Simulation summary

PBE+D3(BJ) run on titanium rhenium sulfide (TiReS4) (P-6m2, No. 187) finished: conventional cell volume (6 atoms) = 105.8 Å³, volume per atom = 17.64 Å³
DFT-PBE run on vacancy-ordered double perovskite K2SnCl6 (Fm-3m, No. 225) finished: conventional cell volume = 1072 Å³, number of atoms in the cell = 36
DFT-HSE06 run on Ca5S4Se (C2/m, No. 12) finished: conventional cell volume (20 atoms) = 475.4 Å³
DFT-PBEsol run on cesium yttrium sulfide (CsYS2) (R-3m, No. 166) finished: conventional cell volume (hexagonal axes) = 335.8 Å³, number of formula units Z = 3, volume per atom = 27.98 Å³
r²SCAN+rVV10 run on cesium silver telluride (CsAgTe) (P4/nmm, No. 129) finished: conventional cell volume = 208.0 Å³, number of formula units Z = 2
PET-OMat-S (machine-learned potential) run on γ′-Ni3Al finished: conventional cell volume = 44.92 Å³, number of atoms in the cell = 4
PET-OMAD-S (machine-learned potential) run on Ru-Pd compound RuPd (P4/mmm, No. 123) finished: conventional cell volume (Z = 1) = 27.79 Å³, volume per atom = 13.90 Å³
PBE+U run on gadolinium ruthenium boride (GdRu4B4) (P4_2/n, No. 86) finished: conventional cell volume (18 atoms) = 225.0 Å³
DFT-r2SCAN run on rubidium manganese bromide (Rb2MnBr4) (Fmmm, No. 69) finished: conventional cell volume = 965.9 Å³, number of atoms in the cell = 28
DFT-PBEsol run on SiSn (P-6m2, No. 187) finished: conventional cell volume = 107.2 Å³, number of formula units Z = 2
HISS run on SrZnSO5 (C2/c, No. 15) finished: conventional cell volume = 344.5 Å³, number of atoms in the cell = 32
DFT-PBE run on LiI (P63mc) finished: conventional cell volume = 133.6 Å³, number of atoms in the cell = 4
SevenNet-0 (machine-learned potential) run on Hf6C2B (P-31c, No. 163) finished: conventional cell volume = 306.0 Å³, number of atoms in the cell = 18, volume per atom = 17.00 Å³
DFT-PBE run on MgAgAs-type LuNiSb finished: conventional cell volume (12 atoms) = 247.0 Å³
r²SCAN+rVV10 run on HfSbSiSe6 (P-1, No. 2) finished: conventional cell volume (Z = 4) = 988.9 Å³
DFT-r2SCAN run on silver silicide (Ag6Si) (P4/mmm, No. 123) finished: conventional cell volume (Z = 1) = 124.0 Å³
GAM run on kesterite-type Cu2CdSnSe4 finished: conventional cell volume (Z = 2) = 434.8 Å³, volume per atom = 27.18 Å³
MACE-MPA-0+D3(BJ) (machine-learned potential) run on SnTeS4 (C2/m) finished: conventional cell volume (12 atoms) = 279.9 Å³
PET-OMAD-S (machine-learned potential) run on CdZn3SeS2Te (Cm, No. 8) finished: conventional cell volume = 374.5 Å³, number of formula units Z = 2, volume per atom = 23.40 Å³
DFT-r2SCAN run on Ta-Ga-Sn compound Ta5GaSn2 (I4/mcm, No. 140) finished: conventional cell volume (32 atoms) = 578.9 Å³
rSCAN run on Li-Pt-In compound Li2PtIn (F-43m, No. 216) finished: conventional cell volume = 254.9 Å³, number of formula units Z = 4
optB86b-vdW run on GaGeSe (P-3m1, No. 164) finished: conventional cell volume (6 atoms) = 147.3 Å³
PW91 run on Ta2RuN3 (P-6) finished: conventional cell volume (6 atoms) = 69.07 Å³
DFT-PBEsol run on fluorite-type NiSi2 finished: conventional cell volume (Z = 4) = 156.5 Å³